Calculated properties

1. NaSr3VO6 (space group R-3c): PBE+U cell volume (hexagonal axes, 66 atoms) 931.9 Å³
2. LaLuAl2O6 (space group I-42m): GGA-PBE cell volume 210.9 Å³, number of atoms in the cell 20
3. monoclinic ScTi5N3 (space group C2/m): GGA-PBEsol unit cell volume 461.5 Å³, number of formula units Z 4
4. tetragonal HfPd2 (space group I4/mmm): r²SCAN unit-cell volume 101.0 Å³, number of formula units Z 2
5. Rb2WClI4Br (space group I4mm): PET-MAD-S 1.6 (machine-learned potential) unit cell volume (18 atoms) 669.1 Å³
6. Ge3Si2 (space group Imma): GFN1-xTB (tight binding) cell volume V (20 atoms) 467.5 Å³, volume per atom 23.38 Å³
7. monoclinic HgPtS2 (space group C2/m): r2SCAN+rVV10 cell volume 171.0 Å³, number of formula units Z 2
8. livingstonite (HgSb4S8): vdW-DF-cx volume of the conventional unit cell 2422 Å³, number of atoms in the cell 104
9. HfTiC2 (space group R-3m): r²SCAN unit-cell volume (hexagonal axes, 12 atoms) 136.1 Å³
10. orthorhombic Y6PdTe2 (space group Pnma): r2SCAN+rVV10 unit cell volume (36 atoms) 1014 Å³
11. monoclinic Rb4PdPtC4 (space group C2/m): CHGNet 0.3.0 (machine-learned potential) volume of the conventional unit cell (Z = 2) 540.6 Å³, volume per atom 27.03 Å³
12. trigonal ScAgCdP2 (space group P3m1): r²SCAN unit cell volume 97.03 Å³, number of atoms in the cell 5, volume per atom 19.41 Å³
13. Ti2Al3 (space group P4/m): MS-B86bl unit cell volume (Z = 2) 161.7 Å³
14. trigonal Sr3Al3TaSi2O14 (space group P321): r²SCAN cell volume (23 atoms) 293.9 Å³
15. K2CuFeH6 (space group P4/mmm): AM05 cell volume (10 atoms) 108.1 Å³, volume per atom 10.81 Å³
16. tetragonal Sr2Sc2O5 (space group P4/mmm): HSE unit cell volume (Z = 1) 130.5 Å³